Computed values

Formula & Symmetry & Theory & Result \\
\hline
MgNiO3 & P-31c, No. 163 & r2SCAN+U+rVV10 & cell volume 369.2 Å³; number of atoms in the cell 40 \\
LaCu3Si2 & C2/m, No. 12 & r²SCAN & cell volume (24 atoms) 392.4 Å³ \\
CaCd2P2 & P-3m1, No. 164 & r2SCAN-L & cell volume (Z = 1) 112.4 Å³ \\
Mn3Ni4Be2Bi & P4/nmm, No. 129 & r2SCAN+rVV10 & cell volume 260.0 Å³; number of formula units Z 2 \\
Hf2As & P4/nmm, No. 129 & MS-B86bl & cell volume (Z = 2) 113.3 Å³; volume per atom 18.89 Å³ \\
Ba2ScNbO6 & P4/mmm, No. 123 & MACE-MPA-0+D3(BJ) (machine-learned potential) & cell volume 143.0 Å³; number of formula units Z 1 \\
Y2MoO5 & P42/m, No. 84 & r²SCAN & cell volume 425.3 Å³; number of formula units Z 4 \\
Ga3P2As & I-4m2, No. 119 & SCAN+rVV10 & cell volume 250.5 Å³; number of atoms in the cell 12; volume per atom 20.88 Å³ \\